Computed values

HfTaCo2 (Cmcm); r²SCAN+SOC; magneto-crystalline anisotropy energy density K$_{MCA}$: 0.088 MJ/m³; total spin magnetisation (μ₀M_spin): 0.55 T
Li$_2$VBr$_4$ (Cmmm, orthorhombic); r²SCAN+SOC; magneto-crystalline anisotropy energy density K$_{MCA}$: 0.0073 MJ/m³; magnetic anisotropy ΔE: 0.0075 meV per magnetic atom
MnNiAs$_4$ (P2/m, monoclinic); r²SCAN+SOC; magneto-crystalline anisotropy energy density K$_{MCA}$: 0.12 MJ/m³; magnetic anisotropy ΔE: 0.076 meV per magnetic atom
Sr$_2$MnGe$_2$OS$_6$ (P$\bar{4}$2$_1$m, tetragonal); r²SCAN+SOC; magneto-crystalline anisotropy energy density K$_{MCA}$: 0.041 MJ/m³; magnetic anisotropy ΔE: 0.072 meV per magnetic atom
Co3CrS4 (P-43m); r²SCAN+SOC; magneto-crystalline anisotropy energy density K$_{MCA}$: 0.036 MJ/m³; magnetic anisotropy ΔE: 0.0081 meV per magnetic atom
MgVSn$_4$ (I4/mcm, tetragonal); r²SCAN+SOC; magneto-crystalline anisotropy energy density K$_{MCA}$: 1.77 MJ/m³; magnetic anisotropy ΔE: 1.5 meV per magnetic atom; anisotropy field: 20 T; magnetic hardness parameter κ: 6.54; BH_max limit: 10 kJ/m³; total spin magnetisation (μ₀M_spin): 0.23 T